Formula & Space group & Case & Theory & Charge-state transition level (+1/0) referenced to the VBM [eV] & Charge-state transition level (+1/0) under the CBM [eV] \\
\hline
orthorhombic Cs(NH$_3$)NH$_2$ & Pnma & $\mathrm{Li_{i}}$ & r2SCAN with HSE06 band edges & 3.81 & 0.12 \\